Calculated properties

Formula	Space group	Method	Result
sodium scandium tetrafluoride	#166	GGA-PBE	unit-cell volume (hexagonal axes) 229.1 Å³; number of formula units Z 3
Mg₂CaTe₃	#164	PBEsol+D3	unit-cell volume (Z = 1) 164.4 Å³; volume per atom 27.40 Å³